Calculated properties

KCrSe2 (space group R-3m, #166), T = 600 K; r2SCAN; a-axis phonon thermal conductivity κph 3.6 W m-1 K-1; b-axis lattice thermal conductivity 3.6 W m-1 K-1; c-axis phonon thermal conductivity kph 1.9 W m-1 K-1
NiCo2SiO4 (space group Cm, #8); r²SCAN+U; bulk modulus 128 GPa
Sc2ZrO (space group Cmmm); HSE06; volume per atom 18 Å^3/atom
Ba2Si3O8 (dibarium trisilicate) (space group P2_1, #4), P on the Si site, crystallographic site 2a located at 0.15, 0.02, 0.39; DD-RSH-CAM; E(+1/-1) - E_VBM 7.16 eV; E_CBM - E(+1/-1) 1.61 eV
hexagonal Li3P(0001) deposited on tetragonal PtS(100); r²SCAN+rVV10; ideal work of separation 1.94 J m-2; minimum interfacial distance 2.19 Å; interface dipole potential step ΔV -2.04 eV
Zn2SeS (space group R3m, #160); r²SCAN with HSE06 band edges; p-type pinning level above the valence band edge -0.48 eV; n-type doping limit below the CBM -0.05 eV
LaNiPdSnSb (space group P4/nmm, #129), Sn-119 Moessbauer spectrometry; r2SCAN; Sn isomer shift δ (vs. CaSnO3 or SnO2) 1.78 mm/s; ΔEQ(Sn) 1.24 mm/s; zz component of the Sn electric-field-gradient tensor in its principal axis system -14.9 ×10²¹ V/m²; EFG asymmetry parameter η at the Sn site 0.00
CuMn5(PO4)4 (space group P21); r²SCAN+U; minimum phosphorus–oxygen bond distance d_min 1.52 Å; minimum copper–oxygen bond distance d_min 1.92 Å; minimum manganese–oxygen bond distance d_min 1.97 Å
HfSnPtSe6 (space group P3m1); LDA (remark: doubtful: it includes the strain energy of another functional's geometry); formation energy -0.7 eV atom⁻¹
GdB6 (gadolinium hexaboride) (space group Pm-3m, #221); r2SCAN; ε″ (interband, 0.5 eV) 12; ε″ (interband, 0.75 eV) 20; ε″ (interband, 1 eV) 19; ε″ (interband, 1.25 eV) 13; ε″ (interband, 1.5 eV) 6.2; ε″ (interband, 2 eV) 2.0
RbBrCl2 (space group R-3m, #166), neutral Br-on-Cl antisite, supercell size: 48 atoms, reference: pure elements; WC; E_f 0.2 eV
Hg4OF6 (space group P6_3mc, #186); r2SCAN; Pugh's ductility index (B/G) 5.30; longitudinal wave velocity 3.53 km s⁻¹; S-wave velocity VS 1.37 km s⁻¹; average sound velocity 1.55 km s⁻¹; Debye temp. 190 K; minimum lattice thermal conductivity κ_min 0.59 W m-1 K-1
Rh2HfIn (space group I4/mmm); r2SCAN; reflectance at 450 nm 45 %; reflectance at 550 nm 45 %; reflectance at 633 nm 51 %; reflectance at 650 nm 53 %
CaRhNiSi2 (space group I-4m2), +1.2% uniaxial strain along [110]; r2SCAN; lowest optical phonon frequency at Γ (imaginary shown as negative) 173.1 cm⁻¹
Y2RuGe (space group P2_1/m, #11), Ru-99 Moessbauer spectrometry; r2SCAN; δ(Ru) relative to metallic Ru -0.14 mm/s; Ru quadrupole coupling constant -1.06 mm/s; zz component of the Ru electric-field-gradient tensor in its principal axis system -13.7 ×10²¹ V/m²; EFG asymmetry parameter η at the Ru site 0.41
Cu2BeSiSe4 (space group I-42m, #121), P on the Si site, under the most favorable growth conditions for the defect; r²SCAN with HSE06 band edges; ΔEf(q = +1) with the Fermi energy at the VBM 1.48 eV; ΔEf(q = 0) with the Fermi energy at the VBM 2.10 eV; ΔEf(q = -1) with the Fermi energy at the VBM 3.07 eV
(H3O)LiSO4 (space group Pna2_1, #33); r2SCAN; energy separation between the two highest valence bands 0.00 eV
Ce2SnO2 (space group I4/mmm); r2SCAN; max. atomic-sphere spin moment ms 0.71 μB
RuTa2O7F (space group Cmmm, #65), T = 600 K; r2SCAN; frequency at which the normalised accumulated lattice thermal conductivity reaches 50% 96 cm⁻¹; frequency at which the normalised accumulated lattice thermal conductivity reaches 90% 320 cm⁻¹
BaCaSi (space group Pnma); r2SCAN; average on-site IFC (Ba) 45 N/m; average on-site IFC (Ca) 62 N/m; average on-site IFC (Si) 60 N/m
MnPd2Pt5 (space group I4/mmm, #139); r2SCAN; shear modulus 76.3 GPa; Young's modulus (Y) 206 GPa; Poisson's ratio σ 0.35; theoretical density 17.2 g/cc; modulus of hydrostatic compression 224 GPa; universal anisotropic index 0.55
YMgSn2 (space group I-42m, #121); r2SCAN; average interband ε₂ between 800 and 2500 nm 37
LaCrFe11 (space group Imm2, #44); r2SCAN; density of states at the Fermi level 0.62 per eV per atom
B2 AuZn (space group Pm-3m); r2SCAN; intraband plasma frequency 9.65 eV; RMS Fermi velocity 15.6 ×10⁵ m/s; ρλ 8.28 ×10⁻¹⁶ Ω m²